Calculated properties

β-ThCl4, v(Cl), at the defect's most favorable μ limit by r2SCAN+rVV10 with HSE06 band edges (remark: further charges may be stable) -> formation energy at the VBM for charge state +1 -3.19 eV, formation energy at the VBM for charge state 0 0.89 eV
Cs2V5O13 (I4mm) by r2SCAN+U -> Pugh's ratio B/G 1.11, longitudinal elastic wave velocity (v_l) 3.50 km/s, shear-wave speed c_s 2.24 km/s, Debye sound velocity v_D 2.46 km/s, Θ_D 280 K, minimum phonon thermal conductivity 0.65 W/(m·K)